Computed values

r2SCAN meta-GGA gives Zr2CS MAX phase [P6_3/mmc] a minimum plasma energy ħω_p over all directions of 2.55 eV, an ωp (maximum over directions) of 3.57 eV, an rms Fermi velocity of 6.03 10⁵ m/s, a resistivity scaling figure of merit ρ0 × λ of 29.9 10⁻¹⁶ Ω m², a minimum ρλ over the transport axes of 25.4 10⁻¹⁶ Ω m² and a worst-axis ρλ product of 46.6 10⁻¹⁶ Ω m².
r2SCAN+rVV10 gives Li3Ba2BiTe3 [Pmm2] a minimum plasma energy ħω_p over all directions of 0.16 eV, an ωp (maximum over directions) of 4.74 eV, an rms Fermi velocity of 11.94 10⁵ m/s, a resistivity scaling figure of merit ρ0 × λ of 39.6 10⁻¹⁶ Ω m², a minimum ρλ over the transport axes of 26.2 10⁻¹⁶ Ω m² and a transport spin polarization (negative if minority spins dominate) of 0.0 %.
r2SCAN meta-GGA gives Sr4InGe3 [Pmm2] a minimum plasma energy ħω_p over all directions of 0.56 eV, an ωp (maximum over directions) of 3.05 eV, an rms Fermi velocity of 5.23 10⁵ m/s, a resistivity scaling figure of merit ρ0 × λ of 51.9 10⁻¹⁶ Ω m², a minimum ρλ over the transport axes of 27.2 10⁻¹⁶ Ω m² and a worst-axis ρλ product of 740.5 10⁻¹⁶ Ω m².
r2SCAN meta-GGA gives NaSrNi2N2 [P4/mmm] a minimum plasma energy ħω_p over all directions of 1.23 eV, an ωp (maximum over directions) of 8.30 eV, an rms Fermi velocity of 6.55 10⁵ m/s, a resistivity scaling figure of merit ρ0 × λ of 13.4 10⁻¹⁶ Ω m², a minimum ρλ over the transport axes of 4.7 10⁻¹⁶ Ω m² and a worst-axis ρλ product of 211.9 10⁻¹⁶ Ω m².
DFT (PBE) predicts that Ta2RuPd2 [Immm] has a minimum plasma energy ħω_p over all directions of 3.21 eV, an ωp (maximum over directions) of 5.25 eV, an rms Fermi velocity of 4.04 10⁵ m/s, a resistivity scaling figure of merit ρ0 × λ of 10.1 10⁻¹⁶ Ω m², a minimum ρλ over the transport axes of 7.9 10⁻¹⁶ Ω m² and a worst-axis ρλ product of 20.6 10⁻¹⁶ Ω m².
DFT (PBE) gives NaCu4S3 [Cmcm] a minimum plasma energy ħω_p over all directions of 1.13 eV, an ωp (maximum over directions) of 3.40 eV, an rms Fermi velocity of 3.18 10⁵ m/s, a resistivity scaling figure of merit ρ0 × λ of 34.5 10⁻¹⁶ Ω m², a minimum ρλ over the transport axes of 14.7 10⁻¹⁶ Ω m² and a worst-axis ρλ product of 120.1 10⁻¹⁶ Ω m².
r2SCAN+rVV10 predicts that Hf2GeSiTe2 [P-4m2] has a minimum plasma energy ħω_p over all directions of 1.24 eV, an ωp (maximum over directions) of 4.31 eV, an rms Fermi velocity of 7.60 10⁵ m/s, a resistivity scaling figure of merit ρ0 × λ of 30.7 10⁻¹⁶ Ω m², a minimum ρλ over the transport axes of 21.9 10⁻¹⁶ Ω m² and a worst-axis ρλ product of 158.1 10⁻¹⁶ Ω m².
r2SCAN meta-GGA predicts that CsCo2As2 [I4/mmm] has a minimum plasma energy ħω_p over all directions of 1.17 eV, an ωp (maximum over directions) of 3.61 eV, an rms Fermi velocity of 4.68 10⁵ m/s, a resistivity scaling figure of merit ρ0 × λ of 25.9 10⁻¹⁶ Ω m², a minimum ρλ over the transport axes of 18.2 10⁻¹⁶ Ω m² and a worst-axis ρλ product of 176.2 10⁻¹⁶ Ω m².
r2SCAN meta-GGA predicts that KAg4Sb2 [R-3m] has a minimum plasma energy ħω_p over all directions of 0.56 eV, an ωp (maximum over directions) of 4.55 eV, an rms Fermi velocity of 7.27 10⁵ m/s, a resistivity scaling figure of merit ρ0 × λ of 27.4 10⁻¹⁶ Ω m², a minimum ρλ over the transport axes of 18.4 10⁻¹⁶ Ω m² and a transport spin polarization (negative if minority spins dominate) of 0.0 %.
r2SCAN+rVV10 gives Ca2Si2I [R-3m] a minimum plasma energy ħω_p over all directions of 1.08 eV, an ωp (maximum over directions) of 5.06 eV, an rms Fermi velocity of 7.07 10⁵ m/s, a resistivity scaling figure of merit ρ0 × λ of 22.2 10⁻¹⁶ Ω m², a minimum ρλ over the transport axes of 15.6 10⁻¹⁶ Ω m² and a worst-axis ρλ product of 145.4 10⁻¹⁶ Ω m².
DFT (PBE) predicts that Nb6V7 [R-3m] has a minimum plasma energy ħω_p over all directions of 2.50 eV, an ωp (maximum over directions) of 2.68 eV, an rms Fermi velocity of 1.76 10⁵ m/s, a resistivity scaling figure of merit ρ0 × λ of 14.1 10⁻¹⁶ Ω m², a minimum ρλ over the transport axes of 14.1 10⁻¹⁶ Ω m² and a worst-axis ρλ product of 14.2 10⁻¹⁶ Ω m².